Pd₃PtNi₆ (Pm, no. 6) by HISS (remark: doubtful: the cells may be in different spin or electronic states, so their differences needn't come from the stated change; another spin order may be lower) => net moment 7.43 μB/formula unit
Hf₂WOs₃ (P6₃/mmc, no. 194) by DFT-PBE => net moment 0.00 μB/formula unit
MnTiF6 (P-1) by HSEsol => net moment 0.00 μB/formula unit
La₃Pd₅Si (Imma, no. 74) by r2SCAN+rVV10 => net moment 0.00 μB/formula unit